rubidium ditungstate (space group P2₁/c)
functional: r2SCAN
unit cell volume: 340.8 Å³
number of atoms in the cell: 22

RhCoAl₄ intermetallic (space group P4/mmm)
functional: PBEsol
unit cell volume: 93.46 Å³
number of formula units Z: 1

MoSSe (space group P3m1)
functional: GFN1-xTB (tight binding)
remark: doubtful: it relaxed to a cell whose proportions differ from the given one's by over 8%
unit cell volume (Z = 4): 228.1 Å³
volume per atom: 19.01 Å³

tin germanide SnGe₂ (space group C2/m)
functional: HSE06
unit cell volume: 320.5 Å³
number of formula units Z: 4
volume per atom: 26.70 Å³

chalcopyrite CuBSe₂ (space group I4̄2d)
functional: PET-OMat-S (machine-learned potential)
unit cell volume (16 atoms): 275.5 Å³
volume per atom: 17.22 Å³

scheelite-type lead tungsten oxide (space group I4₁/a)
functional: r²SCANh
unit cell volume: 360.0 Å³
number of atoms in the cell: 24

Au2Al2Sn (space group P63/mmc)
functional: r2SCAN
unit cell volume: 199.0 Å³
number of formula units Z: 2

TiNi₃Au₂ intermetallic (space group Cmmm)
functional: r²SCAN+rVV10
unit cell volume: 159.7 Å³
number of atoms in the cell: 12
volume per atom: 13.31 Å³

scandium germanide ScGe₃ (space group Cmcm)
functional: rVV10
unit cell volume (16 atoms): 309.6 Å³

cesium hexabromohafnate (space group R3̄m)
functional: GAM
unit cell volume (hexagonal axes): 1053 Å³
number of formula units Z: 3

Fe₈Cu₁₆Si₇AsSe₃₂ (space group C2)
functional: r2SCAN
unit cell volume (Z = 2): 2716 Å³

germanium (space group P6₃/mmc)
functional: PBEsol
unit cell volume: 73.97 Å³
number of atoms in the cell: 4

aluminum gallium nitride AlGaN₂ (space group P3m1)
functional: PET-OMAD-S+D3(BJ) (machine-learned potential)
unit cell volume: 85.89 Å³
number of formula units Z: 2

niobium gallium carbide Nb₉Ga₄C₈ (space group R3̄m)
functional: r2SCAN
unit cell volume (hexagonal axes): 820.9 Å³
number of formula units Z: 3

manganese copper antimonide Mn₂Cu₃Sb₄ (space group P6₃/mmc)
functional: r2SCAN
unit cell volume: 336.2 Å³
number of formula units Z: 2

sodium lithium vanadium oxide NaLi₂VO₄ (space group I4̄2m)
functional: PET-MAD-S 1.6 (machine-learned potential)
unit cell volume (16 atoms): 179.3 Å³